Formula & Symmetry & Functional & Unit cell volume [Å³] & Number of atoms in the cell \\
\hline
orthorhombic AgK₃H₄ & Imm2 & HSE06 & 322.8 & 16 \\